tetragonal ordered In0.75Al0.25Bi (P-4m2, No. 115) was studied in PET-OMat-S (machine-learned potential), where its volume of the conventional unit cell (8 atoms) equals 308.4 Å³.
Within hybrid DFT (HSE06), cubic Ca2Si (Fm-3m, No. 225) is found to have a unit cell volume of 369.0 Å³ and a number of atoms in the cell of 12.
tetragonal Al2Te3 (I41md, No. 109) was studied in PET-OMat-S (machine-learned potential), where its volume of the conventional unit cell equals 738.6 Å³ and its number of formula units Z equals 4.
LuAlCO (P3m1) was studied in DFT (r2SCAN), where its unit cell volume equals 152.5 Å³ and its number of formula units Z equals 3.
Within DFT (r2SCAN), tetragonal Ca2Ag3AuGa4 (P-4m2, No. 115) is found to have a conventional cell volume (10 atoms) of 204.6 Å³.
monoclinic AlNbO4 (C2/m, No. 12) was studied in DFT (PBE), where its conventional cell volume equals 288.7 Å³, its number of atoms in the cell equals 24 and its volume per atom equals 12.03 Å³.
orthorhombic HfNbTi2O8 (Cmm2, No. 35) was studied in DFT (PBEsol), where its unit cell volume equals 269.2 Å³ and its number of formula units Z equals 2.
triclinic C6H16F2N4O2 (P1, No. 1) was studied in r²SCAN+rVV10, where its unit cell volume (Z = 2) equals 465.0 Å³.
rhombohedral Y2NbBe4S (R-3m, No. 166) was studied in DFT (r2SCAN), where its cell volume V (hexagonal axes) equals 376.6 Å³ and its number of formula units Z equals 3.
cubic Li (Fm-3m, No. 225) was studied in PET-OMAD-S (machine-learned potential), where its unit cell volume equals 80.89 Å³, its number of atoms in the cell equals 4 and its volume per atom equals 20.22 Å³.
Within MACE-MPA-0+D3(BJ) (machine-learned potential), orthorhombic Ba2CdPBi (Cmc21, No. 36) is found to have a unit cell volume (Z = 4) of 667.6 Å³.
orthorhombic perovskite MgTiO3 was studied in MACE-MPA-0 (machine-learned potential), where its unit-cell volume (Z = 4) equals 202.8 Å³.
Within DFT (PBEsol), tetragonal Cs4Ba3SrBi4 (I-42m, No. 121) is found to have a conventional cell volume of 1240 Å³ and a number of formula units Z of 2.
Within optB88-vdW, hexagonal WReSe4 (P-6m2, No. 187) is found to have a volume of the unit cell (6 atoms) of 130.4 Å³.
Within hybrid DFT (HSE06), cubic V (Im-3m, No. 229) is found to have a volume of the conventional unit cell of 26.54 Å³ and a number of atoms in the cell of 2.
Within LAK, L12 Pd3Sn (Pm-3m) is found to have a unit-cell volume of 69.30 Å³ and a number of atoms in the cell of 4.